DFT results

| Crystal | Symmetry | Case | Functional | Remark | γ_surf [J m⁻²] |
|---|---|---|---|---|---|
| HfTi2Si2(101) | P4/mbm | 7.5 Å film | r2SCAN meta-GGA | - | 2.45 |
| MnFeSi | P-62m | (10-10) surface, 10.9 Å film | PET-OMat-S (machine-learned potential) | - | 2.32 |
| LiCu7P8N16(101) | I-4 | - | r2SCAN meta-GGA | may be polar | 1.74 |
| ordered CoIn0.2Al0.8(101) | P4/mmm | 5.6 Å film | r2SCAN meta-GGA | - | 2.16 |
| Hf4CoAg(110) | P4/mmm | 4.5 Å film | HSE06 hybrid DFT | doubtful: it includes the strain energy of another functional's geometry | 1.98 |
| YNiBC(100) | P4/nmm | YNiBC termination above YNiBC | r2SCAN meta-GGA | - | 2.29 |
| Ag3Au5S4(10-11) | R-3m | - | r2SCAN meta-GGA | perhaps lowered by a distortion | 0.42 |
| CuV2O6(102) | P2_1/c | - | r2SCAN meta-GGA | - | 0.52 |
| Zn2P2Se6(10-11) | R-3 | Se termination above Zn | r2SCAN+rVV10 | - | 0.32 |
| LiTaTeO6(11-26) | R3 | - | GGA-PBEsol | - | 1.29 |
| ScAu2(110) | I4/mmm | - | r2SCAN meta-GGA | - | 1.20 |
| antifluorite Rb2O(110) | - | a half layer of Rb2O termination above Rb2O | r2SCAN+rVV10 | - | 0.35 |
| NaLiV2O6(110) | C2/c | - | r2SCAN meta-GGA | - | 0.36 |
| AgSe(132) | Cmcm | - | r2SCAN meta-GGA | perhaps lowered by a distortion | 0.26 |
| Pr2IrSi3 | P6/mmm | (10-11) surface | r2SCAN meta-GGA | - | 1.43 |
| Mg3Cu3Ga8(100) | Immm | - | r2SCAN meta-GGA | - | 0.92 |
| Cu2Al(001) | Cmcm | 6.4 Å film | mBEEF | doubtful: it includes the strain energy of another functional's geometry | 1.28 |
| Cu5InSi2Se8(11-1) | P1 | - | r2SCAN meta-GGA | - | 0.36 |
| CsGeTaS5(010) | P-1 | 13.2 Å film | r2SCAN meta-GGA | - | 0.24 |
| CaYMnC2(010) | Pnma | - | r2SCAN meta-GGA | - | 1.23 |
| Hg2CdTe2Se | Cmc21 | (100) surface, ending in HgTe over CdSe | r2SCAN+rVV10 | - | 0.23 |
| CuBe2GaTe4 | I-4 | (100) surface | r2SCAN meta-GGA | - | 0.72 |
| Ti3Ta2Re4Pd | P4/mmm | (103) surface | r2SCAN meta-GGA | - | 3.03 |
| Ag2BeSiS4(010) | Pc | - | r2SCAN meta-GGA | - | 0.27 |